First-principles data

According to DFT (r2SCAN), monoclinic (H<sub>3</sub>O)Zr<sub>2</sub>(PO<sub>4</sub>)<sub>3</sub> in C2 has a formation energy relative to the convex hull of 2 meV atom⁻¹, a cohesive energy of 5.66 eV/atom and a density of 3.05 g/cc.